Calculated properties

With r2SCAN+rVV10, we obtain for KIn3Cl4 (P2/c) a nearest neighbours (In–Cl) of 2.74 Å and a nearest neighbours (K–Cl) of 3.08 Å.
With r2SCAN shifted to the HSE06 gap, we obtain for Li4ZrIrO6 (C2) a refractive index at 589 nm (at 9° from b) of 2.13, a refractive index at 589 nm (at 53° from c) of 2.14 and a refractive index at 589 nm (at 35° from a) of 2.38.
With HSE06 hybrid DFT, we obtain for the H_i-Va_Si complex in quartz (silica) (P3_221) a binding energy (positive if they attract) (v_Si(0) + H_i(+1) → v_Si–H_i(+1)) of 1.84 eV and a binding energy (positive if they attract) (v_Si(-1) + H_i(+1) → v_Si–H_i(0)) of 3.83 eV.
With r2SCAN+rVV10, we obtain for K3SbS3 (P213) an electrons per atom (filled shells, K 3p) of 6.0, a band centre from the valence band top (filled shells, K 3p) of -12.94 eV, an electrons per atom (filled shells, Sb 5s) of 1.7, a band centre from the valence band top (filled shells, Sb 5s) of -8.14 eV, an electrons per atom (filled shells, Sb 5p) of 2.7 and an electrons per atom (filled shells, S 3p) of 5.0.